Calculated properties

r²SCAN+rVV10 and r²SCAN run on orthorhombic Cd₃Zn₂TeSe₄ (Imm2) (remark: signs depend on the cell's orientation) finished: piezoelectric stress coefficient (e15) = 0.13 C/m², piezoelectric stress coefficient (e24) = -0.15 C/m², piezoelectric stress coefficient (e31) = 0.11 C/m², piezoelectric stress coefficient (e32) = -0.09 C/m², piezoelectric stress coefficient (e33) = 0.03 C/m²
r²SCAN run on orthorhombic Ag₂MgGeS₄ (Pmn2₁) (remark: signs depend on the cell's orientation) finished: piezoelectric stress coefficient (e15) = -0.14 C/m², piezoelectric stress coefficient (e24) = -0.21 C/m², piezoelectric stress coefficient (e31) = -0.17 C/m², piezoelectric stress coefficient (e32) = -0.19 C/m², piezoelectric stress coefficient (e33) = 0.39 C/m²
r²SCAN run on chalcopyrite magnesium silicon nitride (I4̄2d) (remark: signs depend on the cell's orientation) finished: piezoelectric stress coefficient (e14) = 0.51 C/m², piezoelectric stress coefficient (e36) = 1.24 C/m²
r²SCAN+rVV10 and r²SCAN run on Cu2WSe4 (I-42m) (remark: signs depend on the cell's orientation) finished: piezoelectric stress coefficient (e14) = -0.06 C/m², piezoelectric stress coefficient (e36) = 0.05 C/m²
r²SCAN+rVV10 and r²SCAN run on monoclinic barium vanadium fluoride BaV₂F₁₂ (C2) (remark: signs depend on the cell's orientation) finished: piezoelectric stress coefficient (e34) = -0.02 C/m², piezoelectric stress coefficient (e36) = 0.04 C/m²
r²SCAN+rVV10 and r²SCAN run on tetragonal mercury beryllium telluride HgBeTe₂ (I4̄2d) (remark: signs depend on the cell's orientation) finished: piezoelectric stress coefficient (e14) = 0.14 C/m², piezoelectric stress coefficient (e36) = -0.09 C/m²
r²SCAN and HSE06 run on hexagonal gadolinium iron aluminum sulfide Gd₃FeAlS₇ (P6₃) (remark: signs depend on the cell's orientation) finished: piezoelectric stress coefficient (e14) = -0.02 C/m², piezoelectric stress coefficient (e15) = 0.11 C/m², piezoelectric stress coefficient (e31) = 0.00 C/m², piezoelectric stress coefficient (e33) = -1.04 C/m²
r²SCAN+rVV10 and r²SCAN run on monoclinic C₁₂H₆N₄O₂Zn (Pc) (remark: signs depend on the cell's orientation) finished: piezoelectric stress coefficient (e11) = 0.10 C/m², piezoelectric stress coefficient (e12) = -0.15 C/m², piezoelectric stress coefficient (e13) = -0.04 C/m², piezoelectric stress coefficient (e15) = 0.04 C/m², piezoelectric stress coefficient (e24) = 0.01 C/m², piezoelectric stress coefficient (e26) = -0.09 C/m²